RaNiO2 (Cmcm); HSE; theoretical least direct gap: 2.67 eV; theoretical band gap with spin-orbit coupling: 2.67 eV
Sc2MgB6 (P6/mmm); r²SCAN; elastic constant (C11): 496 GPa; elastic constant (C12): 52.8 GPa; elastic constant (C13): 40.8 GPa; elastic constant (C33): 387 GPa; elastic constant (C44): 148 GPa
Cs2NiRhS4 (P2/c), 2 + 2 superlattice; r²SCAN; density: 5.183 g/cm³; mean distance to the nearest neighbour: 2.625 Å; lattice constant a: 7.743 Å; lattice constant b: 7.446 Å; lattice constant c: 6.399 Å; β of the conventional cell: 105.2 °
Hf3Co8In intermetallic (P3m1, #156); r²SCAN; mean Bader basin volume (Hf): 13.5 Å³; mean Bader basin volume (Co): 13.3 Å³; mean Bader basin volume (In): 16.9 Å³
palladium sulfate (PdSO4) (P42/m, #84); r²SCAN; rms displacement along one axis at 298 K (Pd): 0.091 Å; rms displacement along one axis at 298 K (S): 0.090 Å; rms displacement along one axis at 298 K (O): 0.110 Å
DyO2H2Br (P21/m, #11); r²SCAN+rVV10; hole density of states mass: 2.3 m_e; effective density of valence states at 300 K: 9e+19 per cm³; distance to the next valence band: 0.08 eV
CrKP2O5S2 (C2, #5); r²SCAN; electrons per atom (filled shells, O 2p): 4.9; band centre from the valence band top (filled shells, O 2p): -4.21 eV; electrons per atom (filled shells, S 3p): 4.6; band centre from the valence band top (filled shells, S 3p): -1.94 eV
IrSbS (P21/c, #14); r²SCAN; mean electron mass: 0.68 electron masses
barium zinc oxide (Ba3Zn2O5) (P-1, #2); r²SCAN; net moment: 0.00 μB per atom
SrHfS3 (R-3); r²SCAN+rVV10 shifted to the HSE06 gap; refractive index at 589 nm (across c): 2.54; refractive index at 589 nm (along c): 2.51
barium strontium manganese oxide (BaSrMn2O6) (P63/mmc, #194), (10-12) surface plane, terminated by half a layer of O over Mn; r²SCAN+U; filled surface states above valence top: 0.40 eV; empty surface states below conduction bottom: 0.36 eV; tensile surface stress averaged over directions: 0.5 N/m
calcium vanadium oxide (CaV4O9) (P4/n, #85), 300 K; r²SCAN+U; lattice thermal conductivity within one 100 nm grain (a): 6.6 W/(m K); lattice thermal conductivity within one 100 nm grain (b): 6.6 W/(m K); lattice thermal conductivity within one 100 nm grain (c): 3.0 W/(m K)
scandium bismuth selenide (Sc3Bi2Se) (C2/m, #12); r²SCAN+rVV10; interband ε2 (0.5 eV): 8.4; interband ε2 (0.75 eV): 11; interband ε2 (1 eV): 11; interband ε2 (1.25 eV): 12; interband ε2 (1.5 eV): 13; interband ε2 (2 eV): 12
Ca3Ga2P4 (C2/c), Cr on Ga's site; r²SCAN with HSE06 band edges; transition level above valence band (+1/0): 0.27 eV; transition level below conduction band (+1/0): 1.41 eV; transition level above valence band (0/-1): 0.65 eV; transition level below conduction band (0/-1): 1.03 eV; transition level above valence band (-1/-2): 1.21 eV; transition level below conduction band (-1/-2): 0.48 eV
Dy2GeO5 (C2/c, #15); r²SCAN; electron Frohlich coupling: 2.07; electron polaron binding: 128 meV; electron polaron mass: 0.66 m_e; mean longitudinal polar phonon: 60 meV
La4P3S (Cmmm, #65); r²SCAN+rVV10; density: 5.22 g/cm³; energy above competing phases: 2 meV/atom; cohesive energy: 5.86 eV/atom; states at Fermi level: 0.24 per eV per atom
copper cobalt oxide (CuCoO3) (R-3, #148); r²SCAN+U; volume: 9.0 Å³ per atom
lanthanum tin antimonide (La3SnSb) (Cmmm, #65); r²SCAN+rVV10; elastic constant (C11): 86.7 GPa; elastic constant (C12): 31.0 GPa; elastic constant (C13): 40.4 GPa; elastic constant (C22): 101 GPa; elastic constant (C23): 33.4 GPa; elastic constant (C33): 86.5 GPa
SrAu5Al (I-4m2); r²SCAN; interband ε2 (0.5 eV): 45; interband ε2 (0.75 eV): 44; interband ε2 (1 eV): 52; interband ε2 (1.25 eV): 31; interband ε2 (1.5 eV): 27; interband ε2 (2 eV): 20
nickel tin germanide (Ni2SnGe) (Pbcm, #57); r²SCAN; elastic constant (C44): 94.4 GPa; elastic constant (C55): 81.1 GPa; elastic constant (C66): 49.7 GPa
orthorhombic antiperovskite Ca3SiO (Pnma, #62); r²SCAN; density: 2.63 g/cm³; energy above competing phases: -26 meV/atom; cohesive energy: 4.40 eV/atom
AgAlSe2O8 (P-3, #147); r²SCAN; mean Bader basin volume (Ag): 19.6 Å³; mean Bader basin volume (Al): 3.2 Å³; mean Bader basin volume (Se): 7.9 Å³; mean Bader basin volume (O): 14.0 Å³
CaAg2CoF6 (P21/c); r²SCAN+U; volume: 13.8 Å³ per atom
NaBaYB2O6 (R-3, #148); r²SCAN; energy above hull: 12 meV/atom; cohesive energy: 6.35 eV/atom; density: 4.11 g/cm³